Calculated properties

Within r²SCAN+D3(BJ), YAuSTe (R-3m) (remark: without LO-TO splitting) is found to have a highest Γ-point phonon frequency of 283 1/cm.
Ni$_9$Fe$_2$Si (P4/mmm, #123) was studied in MACE-MPA-0 (machine-learned potential) (remark: without LO-TO splitting), where its highest Γ-point phonon frequency equals 277 1/cm.
Al$_2$ZnAu$_2$ (Pmmn, #59) was studied in PBEsol (remark: without LO-TO splitting), where its highest Γ-point phonon frequency equals 299 1/cm.
Al$_2$ZnW (I$\bar{4}$m2, #119) was studied in PBEsol (remark: without LO-TO splitting), where its highest Γ-point phonon frequency equals 361 1/cm.